DFT results

| compound | symmetry | functional | result |
|---|---|---|---|
| K2NaCuF6 | Fm-3m | DFT (r2SCAN) | unit cell volume (Z = 4) 548.8 Å³; volume per atom 13.72 Å³ |
| scheelite-type YVO4 | I41/a | DFT (r2SCAN) | unit cell volume (24 atoms) 283.2 Å³ |
| Rh4NiCu | P3m1 | PET-OMat-S (machine-learned potential) | unit cell volume 80.28 Å³; number of formula units Z 1; volume per atom 13.38 Å³ |
| Ga2Al2PAs3 | Pmm2 | hybrid DFT (HSE06) | unit cell volume (8 atoms) 176.5 Å³ |
| Co2GaTaS6 | I-4m2 | r²SCAN+rVV10 | unit cell volume 1364 Å³; number of atoms in the cell 80; volume per atom 17.05 Å³ |
| LuAcSe2 | R-3m | r²SCAN+rVV10 | unit cell volume (hexagonal axes, 12 atoms) 315.6 Å³ |
| CsZnP | P63/mmc | DFT (r2SCAN) | unit cell volume (6 atoms) 169.7 Å³; volume per atom 28.28 Å³ |
| Rh2CuAl | P4/mmm | DFT (r2SCAN) | unit cell volume (Z = 1) 51.69 Å³ |